Simulation summary

Task: estimate the hybrid DFT (HSE06) result for KScSSe (R3m, rhombohedral).
Answer: volume of the unit cell (hexagonal axes) 294.8 Å³ and number of formula units Z 3

Task: estimate the DFT (r2SCAN) result for Zr5CuSb3 (P6_3/mcm, hexagonal).
Answer: cell volume V 374.2 Å³ and number of formula units Z 2

Q: What does DFT (r2SCAN) give for cubic Y2O3?
A: The volume of the conventional unit cell (80 atoms) is 1195 Å³.

Task: estimate the r²SCAN+rVV10 result for ordered HgTe0.8Se0.2 (R3m, rhombohedral).
Answer: conventional cell volume (hexagonal axes) 1007 Å³ and number of atoms in the cell 30